First-principles data

r²SCAN predicts that AgSb3S5 (space group C2/m) has a gap slope with pressure of 0.4 meV/GPa, a calculated gap slope with log volume of -0.01 eV, a calculated least direct gap slope with log volume of 0.15 eV and a hydrostatic bulk modulus of 34.8 GPa.
r²SCAN+rVV10 gives P-gold monobromide a gap slope with pressure of -35.3 meV/GPa, a calculated gap slope with log volume of 0.72 eV, a calculated least direct gap slope with log volume of 0.72 eV and a hydrostatic bulk modulus of 20.5 GPa.
r²SCAN+rVV10 gives strontium calcium sulfide (SrCaS2) (space group R-3m) a gap slope with pressure of -37.8 meV/GPa, a calculated gap slope with log volume of 2.21 eV, a calculated least direct gap slope with log volume of 1.82 eV and a hydrostatic bulk modulus of 58.4 GPa.
r²SCAN+rVV10 gives BaSrCdBiAs (space group Cmc21) a gap slope with pressure of 53.7 meV/GPa, a calculated gap slope with log volume of -1.95 eV, a calculated least direct gap slope with log volume of -1.95 eV and a hydrostatic bulk modulus of 36.3 GPa.